[DFT-r2SCAN] BaZn3Ge2 (space group C2/m): bulk modulus B = 56 GPa
[r2SCAN+D3(BJ)] C18H14N2O2Te2 (space group #14): bulk modulus B = 14 GPa
[r2SCAN+U] SrLa15Ni8O24F16 (space group #1): bulk modulus B = 103 GPa
[DFT-r2SCAN] Y2O2(O2) (space group #12): bulk modulus B = 149 GPa
[DFT-r2SCAN] MnTi3N3 (space group #129): bulk modulus B = 225 GPa
[DFT-PBEsol] MgVN2 (space group R-3m): bulk modulus B = 237 GPa
[r2SCAN+U] A-site-ordered perovskite TbCu3Fe4O12: bulk modulus B = 212 GPa
[r2SCAN+U] BaMgCo2F8 (space group #2): bulk modulus B = 55 GPa
[DFT-r2SCAN] Mg4Ir7Sb6 (space group Im-3m): bulk modulus B = 153 GPa
[PET-OMat-S (machine-learned potential)] Sc8BiSbTe6 (space group Fmm2): bulk modulus B = 62 GPa
[DFT-r2SCAN] Y5AsSe4 (space group #71): bulk modulus B = 84 GPa
[DFT-r2SCAN] BaAl4O7 (space group #15): bulk modulus B = 108 GPa
[DFT-r2SCAN] hafnon (hafnium orthosilicate): bulk modulus B = 237 GPa
[DFT-r2SCAN] MgW4Ir5 (space group #123): bulk modulus B = 286 GPa
[DFT-r2SCAN] Hf4MoPd3 (space group #123): bulk modulus B = 161 GPa
[DFT-PBEsol] Nb2TiSiC4 (space group #156): bulk modulus B = 194 GPa
[DFT-r2SCAN] Ca2Cu3AgP4 (space group #115): bulk modulus B = 96 GPa
[PET-OMat-S (machine-learned potential)] Mn2InGe (space group #123): bulk modulus B = 79 GPa
[PET-OMAD-S (machine-learned potential)] CaMg2La (space group #225): bulk modulus B = 30 GPa
[DFT-r2SCAN] Mg4ZnO5 (space group I4/m): bulk modulus B = 172 GPa
[DFT-r2SCAN] Na3LiTeO5 (space group P-1): bulk modulus B = 65 GPa
[vdW-DF2] half-Heusler HfCoSb: bulk modulus B = 116 GPa
[revPBE] HgIn2Te4 (space group #121): bulk modulus B = 18 GPa; vs experiment: bulk modulus = 29.9 GPa (defect stannite, single crystal, 77 K, ultrasonic)
[DFT-r2SCAN] Pt6ZnSb (space group P4/mmm): bulk modulus B = 224 GPa
[DFT-r2SCAN] TiFeAs (space group #129): bulk modulus B = 149 GPa
[DFT-r2SCAN] Mg14GaBi (space group #38): bulk modulus B = 41 GPa
[DFT-r2SCAN] Mg3Ir2Ag (space group #123): bulk modulus B = 117 GPa
[DFT-PBEsol] Sc2GaN3 (space group Pmmn): bulk modulus B = 215 GPa
[r2SCAN+U] BiMn2O2(PO4) (space group #62): bulk modulus B = 93 GPa
[r2SCAN+rVV10] rock-salt AgCl (space group Fm-3m): bulk modulus B = 56 GPa; vs experiment: bulk modulus = 44.1 GPa
[DFT-r2SCAN] ZrNb3B4 (space group #25): bulk modulus B = 244 GPa
[DFT-r2SCAN] Mg6Ga3SiGe2 (space group #5): bulk modulus B = 61 GPa